First-principles data

When BTe (P63/mmc) is calculated with r²SCAN+rVV10, the density is 5.53 g/cm³, the energy above competing phases is 162 meV/atom and the cohesive energy is 4.24 eV/atom.
We ran r²SCAN+rVV10 on amorphous Si70Ge20Sr10 oxide (remark: a learned potential made the glass) and found that its density is 2.862 g/cm³, its Young's modulus is 65.379 GPa, its mean coordination of the cations is 4.341, its mean bond length is 1.813 Å and its formation energy is -2.748 eV/atom.
When CrNiSi (Pnma) is calculated with r²SCAN, the density is 6.25 g/cm³.
We ran r²SCAN on BaSrAg2Ga2 (P-3m1) and found that its density is 5.813 g/cm³, its mean distance to the nearest neighbour is 2.944 Å, its lattice constant a is 4.639 Å, its lattice constant c is 8.890 Å and its mean distance from the Ag site to its 3 nearest neighbours is 2.679 Å.
We ran r²SCAN on YCoSi2 (Cmcm) and found that its density is 5.26 g/cm³, its energy above competing phases is -6 meV/atom, its cohesive energy is 5.29 eV/atom and its states at Fermi level is 0.44 per eV per atom.
We ran r²SCAN on iron-nickel-zirconium metallic glass (69 at.% Fe, 21 at.% Ni and 10 at.% Zr) (remark: a learned potential made the glass) and found that its density is 7.779 g/cm³ and its formation energy is 0.029 eV/atom.
We ran r²SCAN+rVV10 on MgGaGeAs3 (Cc) and found that its density is 4.54 g/cm³, its energy above competing phases is 27 meV/atom and its cohesive energy is 3.37 eV/atom.
When Na2MnI6 (Fm-3m) is calculated with r²SCAN, the density is 4.183 g/cm³, the mean distance to the nearest neighbour is 2.978 Å, the lattice constant a is 11.11 Å and the mean distance from the Na site to its 12 nearest neighbours is 3.927 Å.
We ran r²SCAN+rVV10 on amorphous germanium-antimony-selenium (21 at.% Ge, 36 at.% Sb and 43 at.% Se) (remark: a learned potential made the glass) and found that its density is 5.218 g/cm³, its Young's modulus is 26.140 GPa, its mean coordination is 2.877, its mean bond length is 2.622 Å and its formation energy is -0.079 eV/atom.
We ran r²SCAN+rVV10 on amorphous arsenic-antimony-selenium (33 at.% As, 26 at.% Sb and 41 at.% Se) (remark: a learned potential made the glass) and found that its density is 5.05 g/cm³.
When MgCoZn (P$\bar{4}$m2) is calculated with r²SCAN, the density is 5.65 g/cm³, the energy above competing phases is 15 meV/atom, the cohesive energy is 2.70 eV/atom and the states at Fermi level is 0.51 per eV per atom.
We ran LDA on TaPd$_2$ (I4/mmm) and found that its density is 14.37 g/cm³, its energy above competing phases is 33 meV/atom and its states at Fermi level is 0.49 per eV per atom.
When amorphous gallium-arsenic-selenium (17 at.% Ga, 50 at.% As and 33 at.% Se) is calculated with r²SCAN+rVV10 (remark: a learned potential made the glass), the density is 4.76 g/cm³.
When MnCoCuGe2 (P3m1) is calculated with r²SCAN, the density is 7.62 g/cm³, the energy above competing phases is 63 meV/atom, the cohesive energy is 4.00 eV/atom and the states at Fermi level is 0.33 per eV per atom.
We ran r²SCAN on iron-cobalt-silicon-boron metallic glass (62 at.% Fe, 12 at.% Co, 10 at.% Si and 16 at.% B) (remark: a learned potential made the glass) and found that its density is 7.18 g/cm³.
When BiSbAsTe3SI (Pm) is calculated with rev-vdW-DF2, the density is 6.22 g/cm³ and the energy above competing phases is 18 meV/atom.
When Rb$_2$Si$_4$O$_9$ (P$\bar{1}$) is calculated with r²SCAN, the density is 2.51 g/cm³, the energy above competing phases is 47 meV/atom and the cohesive energy is 5.86 eV/atom. Experimentally, Rb2Si4O9 (amorphous) has a density of 2.862 g/cm³.
We ran r²SCAN on MoGe$_2$ (P6$_2$22) (spin polarisation off) and found that its density is 8.88 g/cm³, its cohesive energy is 4.51 eV/atom and its states at Fermi level is 0.07 per eV per atom. When MoGe2 (β, MoSi2 type, I4/mmm) is measured, the density is 8.91 g/cm³ (calculated from X-ray cell).
When Tm$_4$BS$_3$ (Cmmm) is calculated with r²SCAN, the density is 8.24 g/cm³ and the states at Fermi level is 0.22 per eV per atom.
When a-Zn-Si-In-O (cation ratio Zn:Si:In = 64:28:8) is calculated with r²SCAN+rVV10 (remark: a learned potential made the glass), the density is 4.582 g/cm³, the Young's modulus is 81.436 GPa, the mean coordination of the cations is 4.259, the mean bond length is 1.910 Å and the formation energy is -2.075 eV/atom.
We ran r²SCAN+rVV10 on HP-Bi$_2$O$_3$ (P31c) and found that its density is 9.99 g/cm³, its energy above competing phases is 27 meV/atom and its cohesive energy is 4.05 eV/atom. Measurements on Bi2O3 (P21/c) find a cohesive energy of 3.61 eV per atom (heats of formation). Measurements on Bi2O3 (monoclinic, P21/c) find a density of 9.04 g/cm³.
When ZnInGaS$_4$ (I$\bar{4}$) is calculated with r²SCAN+rVV10, the density is 4.08 g/cm³, the energy above competing phases is 18 meV/atom and the cohesive energy is 3.64 eV/atom.
When amorphous Hf/In-doped SnO$_2$ (15 cation % Hf and 5 cation % In) is calculated with r²SCAN+rVV10 (remark: a learned potential made the glass), the density is 7.03 g/cm³.
When TaTeS (P21/m) is calculated with vdW-DF3-opt2, the density is 8.27 g/cm³, the energy above competing phases is 57 meV/atom and the states at Fermi level is 0.48 per eV per atom.
When MgGa$_2$SiN$_4$ (Pmn2$_1$) is calculated with r²SCAN+rVV10, the density is 4.71 g/cm³, the energy above competing phases is 6 meV/atom and the cohesive energy is 5.05 eV/atom.
When RaPdSi (P2$_1$3) is calculated with GGA-PBEsol, the density is 7.89 g/cm³ and the states at Fermi level is 0.24 per eV per atom.
When amorphous Sn74Si10Al9W7 oxide is calculated with r²SCAN+rVV10 (remark: a learned potential made the glass), the density is 5.82 g/cm³.
We ran r²SCAN+rVV10 on ZnBeI$_4$ (Pnma) and found that its density is 4.69 g/cm³, its energy above competing phases is 28 meV/atom and its cohesive energy is 2.53 eV/atom.
We ran r²SCAN+rVV10 on CdZnGe$_2$As$_4$ (I$\bar{4}$) and found that its density is 5.48 g/cm³, its energy above competing phases is 10 meV/atom and its cohesive energy is 3.09 eV/atom.
We ran r²SCAN+rVV10 on amorphous Zn/Ta-doped TiO$_2$ (17 cation % Zn and 7 cation % Ta) (remark: a learned potential made the glass) and found that its density is 4.59 g/cm³.
We ran r²SCAN+rVV10 on La$_3$BiSe$_6$ (Cmc2$_1$) and found that its density is 5.98 g/cm³.
We ran r²SCAN on Zn$_2$HfTiN$_4$ (Pc) and found that its density is 7.14 g/cm³, its energy above competing phases is 9 meV/atom and its cohesive energy is 5.25 eV/atom.